{"compound": "Co2O3", "space_group": "Pbca", "system": "at 300 K", "method": "r²SCAN+U", "median mean free path of heat-carrying phonons [nm]": 130, "thermal-conductivity-weighted median phonon group velocity [km s⁻¹]": 4.9, "median τ of heat-carrying phonons [ps]": 25}
{"compound": "cubic TiMnSr2O6", "space_group": "Fm-3m", "system": "at 300 K", "method": "r²SCAN+U", "median mean free path of heat-carrying phonons [nm]": 6.2, "thermal-conductivity-weighted median phonon group velocity [km s⁻¹]": 4.2, "median τ of heat-carrying phonons [ps]": 2.0}
{"compound": "trigonal ScBiTeO6", "space_group": "P-31c", "system": "at 300 K", "method": "DFT (r2SCAN)", "median mean free path of heat-carrying phonons [nm]": 15, "thermal-conductivity-weighted median phonon group velocity [km s⁻¹]": 2.3, "median τ of heat-carrying phonons [ps]": 6.9}
{"compound": "orthorhombic Sr2Sb2O5", "space_group": "Pnma", "system": "at 300 K", "method": "DFT (r2SCAN)", "median mean free path of heat-carrying phonons [nm]": 45, "thermal-conductivity-weighted median phonon group velocity [km s⁻¹]": 2.2, "median τ of heat-carrying phonons [ps]": 16}